AlB2-type YB$_{2}$, (11$\bar{2}$2) slab by DFT-r2SCAN -> work function 3.03 eV